At the LDA level, lead metagermanate (PbGeO3) (space group Cm) shows a volume of the unit cell (Z = 4) of 286.0 Å³.
At the r2SCAN level, ZrAsTe (space group C2/m) shows a cell volume V of 313.9 Å³ and a number of atoms in the cell of 12.
According to rev-vdW-DF2, GaIn7Se4S4 (space group P3m1) has a unit cell volume of 443.3 Å³, a number of formula units Z of 1 and a volume per atom of 27.71 Å³.
At the PBE level, SnKF5 (space group P63/mmc) shows a unit cell volume of 501.9 Å³ and a number of formula units Z of 2.
At the r2SCAN+rVV10 level, C8H9NO4S (space group P-1) shows a unit-cell volume of 447.6 Å³, a number of atoms in the cell of 46 and a volume per atom of 9.730 Å³.
According to PET-OMat-S (machine-learned potential), PtFe4 (space group I4/mmm) has a cell volume V (Z = 2) of 126.6 Å³.
According to PBEsol, PtCo3Fe (space group P21/m) has a conventional cell volume of 116.6 Å³ and a number of formula units Z of 2.
At the HSE06 level, ZnAuNiSr (space group R3m) shows a unit-cell volume (hexagonal axes) of 262.7 Å³, a number of formula units Z of 3 and a volume per atom of 21.89 Å³.
At the optB88-vdW level, K2SiO3 (space group P21/c) shows a unit cell volume of 1201 Å³, a number of atoms in the cell of 72 and a volume per atom of 16.68 Å³.
According to r2SCANh, In7ScLa24O48 (space group Cm) has a unit-cell volume of 2618 Å³, a number of atoms in the cell of 160 and a volume per atom of 16.36 Å³.
At the r2SCAN level, PtGe2 (space group Fm-3m) shows a unit-cell volume of 217.8 Å³ and a number of atoms in the cell of 12.
At the r2SCAN level, Sc2SeS2 (space group C2/m) shows a unit cell volume (Z = 4) of 447.6 Å³.
According to PET-OMat-S (machine-learned potential), Ga2SbAs (space group C2/m) has a cell volume (16 atoms) of 436.7 Å³.
According to BEEF-vdW, chalcopyrite TlAgSe2 has a unit cell volume (Z = 4) of 502.0 Å³ and a volume per atom of 31.37 Å³.
At the r2SCAN level, Ta2Nb3P5 (space group R-3m) shows a conventional cell volume (hexagonal axes) of 488.7 Å³ and a number of formula units Z of 3.
According to PBE+D3, zircon-type holmium phosphate has a unit cell volume of 285.1 Å³ and a number of formula units Z of 4.
According to PBEsol, InFeZr2 (space group P4/mmm) has a unit cell volume of 74.29 Å³, a number of formula units Z of 1 and a volume per atom of 18.57 Å³.
At the OFR2 level, InCuRh2B (space group P4/mmm) shows a unit-cell volume (Z = 1) of 66.98 Å³.
According to r2SCAN, ThAl3 (space group P63/mmc) has a unit-cell volume of 169.7 Å³ and a number of formula units Z of 2.
According to PBEsol, ZrNiAl (space group P-62m) has a unit-cell volume (Z = 3) of 140.2 Å³ and a volume per atom of 15.58 Å³.
At the PET-OMAD-S (machine-learned potential) level, tin (Sn) (space group P63/mmc) shows a cell volume V of 278.3 Å³ and a number of atoms in the cell of 8.
According to r2SCAN+U, NiGe2O5 (space group P21/c) has a unit cell volume (Z = 4) of 305.9 Å³.
At the r2SCAN level, WNiRhPt3 (space group Cmcm) shows a cell volume (Z = 4) of 345.1 Å³.
According to r2SCAN, AuNd2Si3 (space group Imm2) has a volume of the unit cell (Z = 2) of 254.5 Å³.